{"formula": "W-Ru-Cu compound WRuCu", "sg": "I4mm", "case": "-2% equibiaxial strain in (110)", "xc": "PBEsol+DMFT", "largest screened d-shell local moment in the paramagnetic phase [μB]": 0.226, "instantaneous d-shell moment (maximum over sites) [μB]": 1.508, "mass enhancement m*/m": 1.183}
{"formula": "lanthanum palladium aluminum silicide La2Pd3Al4Si", "sg": "P-4m2", "xc": "r2SCAN", "n(La 5d) per atom summed over filled states": 2.1, "normalized first moment of the occupied La 5d projected density of states about EF [eV]": -2.28, "n(La 4f) per atom summed over filled states": 0.2, "normalized first moment of the occupied La 4f projected density of states about EF [eV]": -1.85, "n(Pd 4d) per atom summed over filled states": 9.3, "normalized first moment of the occupied Pd 4d projected density of states about EF [eV]": -3.62}
{"formula": "LiTa3O8", "sg": "P21/c", "case": "temperature: 300", "xc": "Boltzmann equation in the hybrid HSE06", "orientationally averaged κph at T = 300 K from the BTE with HSE06 force constants [W/mK]": 2.90, "smallest principal value of the HSE06 BTE lattice thermal conductivity tensor at 300 K [W/mK]": 2.42, "κL,max/κL,min at 300 K (HSE06, BTE)": 1.40, "average phonon linewidth-to-frequency ratio at 300 K from the Boltzmann transport equation with HSE06 [%]": 3.22, "HSE06 BTE fraction of phonon thermal conductivity arising from intermode tunneling at 300 K [%]": 20.39}
{"formula": "Al2B2N5Sc", "sg": "Imm2", "xc": "DSH", "calculated band gap [eV]": 3.54}
{"formula": "CsFeBP2O8(OH)", "sg": "P21/c", "xc": "r²SCAN+U", "bulk modulus B0 [GPa]": 45}
{"formula": "KMgAgTe2", "sg": "I-4m2", "xc": "TASK", "average electron effective mass [m₀]": 0.27}
{"formula": "Zr-Ti-Ru compound ZrTiRu", "sg": "Cmcm", "xc": "r2SCAN", "unscreened Drude plasma frequency ħω_p [eV]": 3.79, "minimum unscreened plasma energy over polarizations [eV]": 3.04, "lowest plasmon energy [eV]": 14.39, "opaque-surface solar absorptance α_sol [%]": 41, "fraction of daylight transmitted by a 10-nm-thick film [%]": 17, "spectral width of the hyperbolic regime [eV]": 0.00}
{"formula": "tetragonal stannous fluoride", "case": "n-type conduction", "xc": "r²SCAN + spin-orbit coupling", "S (600 K, doping 1e+18 cm⁻³) [uV/K]": -661, "S (600 K, doping 1e+19 cm⁻³) [uV/K]": -464, "S (600 K, doping 1e+20 cm⁻³) [uV/K]": -273, "S (600 K, doping 1e+21 cm⁻³) [uV/K]": -120}
{"formula": "rutile ruthenium dioxide", "case": "+3% equibiaxial strain in (110)", "xc": "r2SCAN", "min. optical phonon freq. at Γ (imag. as negative) [cm⁻¹]": 174.7}
{"formula": "GeO4Ti", "sg": "Cmmm", "case": "n-type conduction", "xc": "r²SCAN + spin-orbit coupling", "(S²σ/τ)_max at T = 300 K [×10¹⁰ W/(m K² s)]": 3.4, "(S²σ/τ)_max at T = 600 K [×10¹⁰ W/(m K² s)]": 12, "(S²σ/τ)_max at T = 900 K [×10¹⁰ W/(m K² s)]": 23}
{"formula": "wurtzite GaN", "sg": "P63mc", "case": "Ca on Ga's site next to Sn on Ga's site", "xc": "HSE06", "trap level Et − Ev (0/1+) [eV]": 0.23, "donor ionization energy (0/1+) [eV]": 2.96}
{"formula": "Li2NiSiO4", "sg": "Pmn21", "xc": "r2SCAN", "calculated band gap [eV]": 2.22}
{"formula": "P63/mmc Co(0001) on Im-3m V(110), fit 2", "xc": "r²SCAN+rVV10", "ideal work of separation (W_sep) [J m-2]": 5.34, "closest atomic contact across the interface [angstrom]": 2.30, "contact potential difference (CPD) [eV]": 0.148}
{"formula": "MgO9Sb2Sr3", "sg": "P-3m1", "xc": "r2SCAN", "mean atoms-in-molecules (AIM) charge on Sr [e]": 1.64, "mean atoms-in-molecules (AIM) charge on Mg [e]": 1.77, "mean atoms-in-molecules (AIM) charge on Sb [e]": 3.09, "mean atoms-in-molecules (AIM) charge on O [e]": -1.43}
{"formula": "AsHgSb", "sg": "R3m", "case": "neutral arsenic vacancy, As-rich chemical potentials", "xc": "r²SCAN+rVV10", "formation energy before relaxation [eV]": 1.36}
{"formula": "Sr-Rh-Ir-Sn compound Sr2Rh4IrSn3", "sg": "P-4m2", "xc": "r2SCAN", "D(EF) [per eV per atom]": 0.61}